At the PBEsol level, CuNi (Pmma) shows a unit cell volume (Z = 2) of 43.20 Å³ and a volume per atom of 10.80 Å³.
According to r2SCAN, TiNbC (R3m) has a unit cell volume (hexagonal axes) of 123.2 Å³ and a number of atoms in the cell of 9.
At the r2SCAN+D4 level, SiS2OF6 (P1) shows a unit cell volume (10 atoms) of 169.4 Å³ and a volume per atom of 16.94 Å³.
At the AM05 level, Ti (Im-3m) shows a unit cell volume of 33.47 Å³ and a number of atoms in the cell of 2.
According to rVV10, trigonal Sn2Mo2SSe7 (P3m1) has a unit cell volume of 281.8 Å³ and a number of formula units Z of 1.
According to rev-vdW-DF2, N (P42/mnm) (remark: doubtful: two programs disagree under rev-vdW-DF2) has a unit cell volume of 84.03 Å³ and a number of atoms in the cell of 4.
According to LDA, rhombohedral Hg4Se3Te (R3m) has a unit cell volume (hexagonal axes) of 709.0 Å³ and a number of formula units Z of 3.
According to r2SCAN+rVV10, triclinic Bi4Ta2O11 (P-1) has a unit cell volume (34 atoms) of 485.5 Å³.
At the LDA level, rock-salt CaS (Fm-3m) shows a unit cell volume of 173.0 Å³ and a number of formula units Z of 4.
At the HSE06 level, BaSr2Bi2O6 (I4/mmm) shows a unit cell volume (Z = 2) of 403.0 Å³.
According to PBE+D3(BJ), trigonal WZrS3Se (P3m1) has a unit cell volume (6 atoms) of 119.4 Å³.
At the PBEsol level, rhombohedral YTiAl2O6 (R3) shows a unit cell volume (hexagonal axes) of 306.4 Å³ and a number of atoms in the cell of 30.
At the PET-OMAD-S (machine-learned potential) level, monoclinic Ga2AlPAs2 (Cm) shows a unit cell volume (12 atoms) of 262.6 Å³.
At the MS1 level, rhombohedral Ba2SrIn3Sn3H3 (R3) shows a unit cell volume (hexagonal axes, 36 atoms) of 944.3 Å³.
According to r2SCAN0, orthorhombic Ba2SmInSe5 (Cmc21) has a unit cell volume of 1104 Å³ and a number of atoms in the cell of 36.
According to r2SCAN, orthorhombic K3CoO2 (Pnma) has a unit cell volume of 510.7 Å³ and a number of formula units Z of 4.